{"formula": "Ta4TiC2N3", "sg": "P3m1", "xc": "r2SCAN meta-GGA", "cell volume (10 atoms) [Å³]": 108.8, "volume per atom [Å³]": 10.88}
{"formula": "MgCd3Te4", "sg": "Pm-3m", "xc": "DFT-LDA", "volume of the unit cell [Å³]": 212.1, "number of formula units Z": 1}
{"formula": "LaSb₂B₂N", "sg": "I4/mmm, no. 139", "xc": "r2SCAN-L", "volume of the unit cell [Å³]": 224.0, "number of formula units Z": 2}
{"formula": "Ag3Sn", "sg": "P63/mmc", "xc": "PET-OMat-S (machine-learned potential)", "cell volume V [Å³]": 155.6, "number of atoms in the cell": 8, "volume per atom [Å³]": 19.46}